DFT results

Calculations on EuP5O14 in P21/c with DFT (r2SCAN) yield a cell volume (Z = 4) of 1018 Å³.
With DFT (r2SCAN), we obtain for orthorhombic Ru2InGa4Al in Pnnm, no. 58 a cell volume of 290.4 Å³, a number of atoms in the cell of 16 and a volume per atom of 18.15 Å³.
Calculations on rhombohedral Na3Cr3TiS8 in R-3m, no. 166 with DFT (r2SCAN) yield a cell volume (hexagonal axes, Z = 3) of 848.7 Å³ and a volume per atom of 18.86 Å³.
With DFT (r2SCAN), we obtain for 3R-copper indium oxide a cell volume (hexagonal axes) of 164.0 Å³ and a number of formula units Z of 3.
With revPBE+D3(BJ), we obtain for alpha-dibismuth triselenide a cell volume (hexagonal axes) of 411.3 Å³ and a number of formula units Z of 3.
Calculations on orthorhombic In4GaSb4As in Imm2, no. 44 with DFT (r2SCAN) yield a cell volume of 650.3 Å³ and a number of atoms in the cell of 20.
With rev-vdW-DF2, we obtain for rhombohedral Sn3Te4 in R-3m, no. 166 a cell volume (hexagonal axes) of 675.4 Å³, a number of formula units Z of 3 and a volume per atom of 32.16 Å³.
With DFT (LDA), we obtain for tetragonal Li2ZnSiSe4 in I-4, no. 82 a cell volume (Z = 2) of 345.4 Å³.
With DFT (r2SCAN), we obtain for tetragonal Na4ZrMo4O16 in I41/a, no. 88 a cell volume (Z = 4) of 1419 Å³.
With PBEsol+D3(BJ), we obtain for tetragonal LaCuAl2Ga in I4mm, no. 107 a cell volume (Z = 2) of 183.0 Å³.
Calculations on tetragonal NaZn2Mg2 in I4/mmm, no. 139 with DFT (LDA) yield a cell volume (Z = 2) of 205.5 Å³.
With DFT (PBE), we obtain for hexagonal CuZn3 in P63/mmc, no. 194 a cell volume of 110.7 Å³, a number of formula units Z of 2 and a volume per atom of 13.84 Å³.
Calculations on rhombohedral CuAlHfTiO6 in R3, no. 146 with DFT (PBE) yield a cell volume (hexagonal axes, 30 atoms) of 316.7 Å³.
Calculations on cubic KBaSb in F-43m, no. 216 with LAK yield a cell volume (Z = 4) of 575.9 Å³.
Calculations on orthorhombic FeTeS in Pmn21, no. 31 with DFT (PBE) yield a cell volume of 106.3 Å³ and a number of atoms in the cell of 6.
Calculations on AlB2-type MgB2 in P6/mmm with r2SCANh yield a cell volume (3 atoms) of 28.53 Å³.
Calculations on NiTeSe in P3m1 with DFT (PBEsol) yield a cell volume (Z = 1) of 58.01 Å³.
With DFT (r2SCAN), we obtain for petříčekite (copper diselenide) a cell volume (Z = 2) of 117.3 Å³ and a volume per atom of 19.56 Å³.
With DFT (PBEsol), we obtain for orthorhombic MgNb2S4 in Pnnm, no. 58 a cell volume of 247.0 Å³, a number of formula units Z of 2 and a volume per atom of 17.64 Å³.
With vdW-DF-cx, we obtain for 1T-VTe2 in P-3m1 a cell volume (3 atoms) of 72.33 Å³.
With rVV10+U, we obtain for orthorhombic BaSrZrSnO6 in Pmmm, no. 47 a cell volume (Z = 1) of 146.0 Å³ and a volume per atom of 14.60 Å³.
Calculations on cubic Sr2UZnO6 in Fm-3m, no. 225 with SevenNet-l3i5 (machine-learned potential) yield a cell volume (Z = 4) of 576.4 Å³.
With DFT (r2SCAN), we obtain for monoclinic Cs2(H3PO4)(SeO4) in P21/c, no. 14 a cell volume of 983.4 Å³ and a number of formula units Z of 4.
Calculations on tetragonal Nb4BSi in P4/mcc, no. 124 with MACE-MPA-0 (machine-learned potential) yield a cell volume of 183.1 Å³ and a number of formula units Z of 2.